DFT results

[PBEsol+SOC] C4CuN6 [P4_2/mnm] (remark: another spin order may be lower): magnetic moment = 1.00 μB per formula unit
[HISS] B4Co5Ni7 [P1] (remark: another spin order may be lower): total spin moment = 13.08 μB/formula unit
[rev-vdW-DF2] Br6HfTl2 [P4/mnc]: net moment per formula unit = 0.00 μB
[r2SCAN] AlInSn [P2]: magnetic moment = 0.00 μB per formula unit
[r2SCAN+U] Rh2O3(II)-type Cr2O3: magnetic moment per formula unit = 0.00 μB
[r2SCAN] C8K [Fddd]: total magnetic moment = 0.00 μB per formula unit
[r2SCAN] LaLi6Sb3 [R-3m]: total spin moment = 0.00 μB per formula unit
[r2SCAN] NbReTi2 [F-43m]: magnetic moment per formula unit = 2.49 μB
[AM05] layered LiO2V [R-3m]: net magnetic moment per formula unit = 0.00 μB
[r2SCAN] AcMg4Tl2 [P4_2/mnm]: magnetic moment = 0.00 μB per formula unit
[r2SCAN+rVV10] InP2Se6Tl [P-1]: magnetic moment per formula unit = 0.00 μB
[PBE+D3(BJ)+U] EuB6 [Pm-3m]: magnetic moment per formula unit = 6.98 μB
[r2SCAN] Sc2GaO4 [P21/c]: magnetic moment = 0.00 μB per formula unit
[LDA] Br2CrF [Immm] (remark: other calculations of this phase find no net moment): total magnetic moment = 3.0 μB per formula unit
[r2SCAN] Co8Ge8RhTe7 [P1]: net magnetic moment = 0.00 μB/formula unit
[r2SCAN+rVV10] As4S3Se3 [Cm]: magnetic moment = 0.00 μB/formula unit